First-principles data

r2SCAN+U run on Cs2Mo3O(PO4)(P2O7)2 (P21/m, no. 11) finished: E_hull = 6 meV per atom, theoretical density = 3.76 g cm⁻³
r2SCAN+rVV10 run on C17H17ClIN3O (Cc, no. 9) finished: E_hull = 277 meV per atom, cohesive energy (E_coh) = 4.82 eV atom⁻¹, theoretical density = 1.65 g cm⁻³, formation enthalpy with spin-orbit coupling = -0.053 eV atom⁻¹
r2SCAN+rVV10 run on Rb4Th2(P2Se6)3 (P-1, no. 2) finished: E_hull = 0.0 meV per atom, cohesive energy (E_coh) = 3.77 eV atom⁻¹, theoretical density = 4.64 g cm⁻³, formation enthalpy with spin-orbit coupling = -0.899 eV atom⁻¹
r2SCAN+rVV10 run on Y2MnSe4 (Fd-3m) finished: E_hull = 20 meV per atom, cohesive energy (E_coh) = 5.09 eV atom⁻¹, theoretical density = 4.75 g cm⁻³
r2SCAN+U run on NiCrV4O12 (P1, no. 1) finished: E_hull = 53 meV per atom, theoretical density = 3.59 g cm⁻³
r2SCAN+U run on AgMnPO4 (P-1) finished: E_hull = 0.0 meV per atom, theoretical density = 4.97 g cm⁻³
r2SCAN+rVV10 run on RbTl2Br4 (P2/m, no. 10) finished: E_hull = 121 meV per atom, cohesive energy (E_coh) = 2.69 eV atom⁻¹, theoretical density = 4.59 g cm⁻³, formation enthalpy with spin-orbit coupling = -1.007 eV atom⁻¹
r2SCAN+rVV10 run on Ag3OsF8 (P2) finished: E_hull = 65 meV per atom, cohesive energy (E_coh) = 3.66 eV atom⁻¹, theoretical density = 6.25 g cm⁻³, formation enthalpy with spin-orbit coupling = -1.560 eV atom⁻¹
r2SCAN+rVV10 run on In2RuI8 (C2/m, no. 12) finished: E_hull = 48 meV per atom, cohesive energy (E_coh) = 2.58 eV atom⁻¹, theoretical density = 5.21 g cm⁻³, formation enthalpy with spin-orbit coupling = -0.422 eV atom⁻¹
r2SCAN+U run on SrV2O4 (Pmmn, no. 59) finished: E_hull = 0.0 meV per atom, theoretical density = 4.66 g cm⁻³
r2SCAN+rVV10 run on Na3Pu2SbSe6 (C2/m, no. 12) finished: E_hull = 8 meV per atom, cohesive energy (E_coh) = 3.90 eV atom⁻¹, theoretical density = 6.11 g cm⁻³, formation enthalpy with spin-orbit coupling = -1.400 eV atom⁻¹
r2SCAN+rVV10 run on C12H22Cl2MgN10O6 (P-1, no. 2) finished: E_hull = 200 meV per atom, cohesive energy (E_coh) = 4.48 eV atom⁻¹, theoretical density = 1.58 g cm⁻³